{"formula": "orthorhombic Co1 Ir3 Ni2 Y6 Zn3", "sg": "Imm2, No. 44", "xc": "r2SCAN meta-GGA", "volume of the conventional unit cell (Z = 2) [Å³]": 575.1}
{"formula": "monoclinic K1 Rb1 Sn1 Zn1", "sg": "P2₁/m, No. 11", "xc": "r2SCAN+D3(BJ)-ATM", "unit cell volume (8 atoms) [Å³]": 291.4}
{"formula": "fct FePt", "xc": "SCAN", "conventional cell volume (Z = 1) [Å³]": 26.92}
{"formula": "monoclinic Nb3 O10 V1", "sg": "Pm, No. 6", "xc": "r2SCAN+D3(BJ)", "conventional cell volume (14 atoms) [Å³]": 170.4}
{"formula": "MoSe4", "sg": "P4/mcc", "xc": "r2SCAN+rVV10", "unit cell volume (10 atoms) [Å³]": 222.3}
{"formula": "hexagonal Al2 O5 Zn2", "sg": "P6₃/mmc, No. 194", "xc": "SevenNet-l3i5 (machine-learned potential)", "unit-cell volume [Å³]": 190.3, "number of formula units Z": 2}
{"formula": "trigonal Bi2 Br9 Rb3", "sg": "P-3m1, No. 164", "xc": "r2SCAN+rVV10", "volume of the unit cell (14 atoms) [Å³]": 515.9}
{"formula": "monoclinic Fe3 Se4", "sg": "C2/m, No. 12", "xc": "r2SCAN meta-GGA", "unit cell volume [Å³]": 281.8, "number of formula units Z": 2, "volume per atom [Å³]": 20.13}
{"formula": "La2AuZnSi2", "sg": "P-6m2", "xc": "r2SCAN meta-GGA", "cell volume (6 atoms) [Å³]": 138.8}
{"formula": "Ti4C2TeSe", "sg": "P-6m2", "xc": "r2SCAN+rVV10", "volume of the unit cell (8 atoms) [Å³]": 113.5}
{"formula": "CsRb3H4", "sg": "Pm-3m", "xc": "PET-OMat-S+D3(BJ) (machine-learned potential)", "unit cell volume [Å³]": 221.8, "number of formula units Z": 1}
{"formula": "tetragonal Al3 Y1", "sg": "I4/mmm, No. 139", "xc": "r2SCAN meta-GGA", "volume of the unit cell [Å³]": 159.4, "number of formula units Z": 2}